Computed values

Crystal  Symmetry  Method  Result
MnTi3O8  #186  r2SCAN+U  elastic tensor component C11 316 GPa; elastic tensor component C12 108 GPa; elastic tensor component C13 84.1 GPa; elastic tensor component C33 201 GPa; elastic tensor component C44 59.7 GPa
CuPtTe4  P2/m  r2SCAN+rVV10  elastic tensor component C46 11.1 GPa
Ca2CuSb2  #36  r2SCAN+rVV10  elastic tensor component C11 103 GPa; elastic tensor component C12 42.5 GPa; elastic tensor component C13 35.6 GPa; elastic tensor component C22 75.8 GPa; elastic tensor component C23 32.0 GPa; elastic tensor component C33 32.2 GPa
Y3Al4  #71  r²SCAN  elastic tensor component C44 63.8 GPa; elastic tensor component C55 54.0 GPa; elastic tensor component C66 78.5 GPa
Ca3Ag4Si4  Immm  r²SCAN  elastic tensor component C44 40.5 GPa; elastic tensor component C55 26.9 GPa; elastic tensor component C66 34.4 GPa
BaCuScS3  #63  r²SCAN  elastic tensor component C11 135 GPa; elastic tensor component C12 41.6 GPa; elastic tensor component C13 27.6 GPa; elastic tensor component C22 103 GPa; elastic tensor component C23 36.2 GPa; elastic tensor component C33 139 GPa
Y4GeSb2Se  #10  r2SCAN+rVV10  elastic tensor component C44 59.6 GPa; elastic tensor component C55 59.1 GPa; elastic tensor component C66 44.4 GPa; elastic tensor component C15 -20.7 GPa; elastic tensor component C25 19.7 GPa; elastic tensor component C35 -2.3 GPa
Y2Si  #12  r²SCAN  elastic tensor component C44 57.0 GPa; elastic tensor component C55 40.4 GPa; elastic tensor component C66 41.1 GPa; elastic tensor component C15 1.4 GPa; elastic tensor component C25 -5.2 GPa; elastic tensor component C35 10.5 GPa
La2AgZn3Ga4  #115  r²SCAN  elastic tensor component C11 135 GPa; elastic tensor component C12 40.3 GPa; elastic tensor component C13 61.7 GPa; elastic tensor component C33 126 GPa; elastic tensor component C44 54.2 GPa; elastic tensor component C66 41.5 GPa
GeSi  #12  r²SCAN  elastic tensor component C46 0.3 GPa
CaMgAu5  #119  r²SCAN  elastic tensor component C11 136 GPa; elastic tensor component C12 95.8 GPa; elastic tensor component C13 70.4 GPa; elastic tensor component C33 175 GPa; elastic tensor component C44 17.4 GPa; elastic tensor component C66 28.1 GPa
SrPdAu4  P-6m2  r²SCAN  elastic tensor component C11 151 GPa; elastic tensor component C12 80.0 GPa; elastic tensor component C13 84.0 GPa; elastic tensor component C33 202 GPa; elastic tensor component C44 33.9 GPa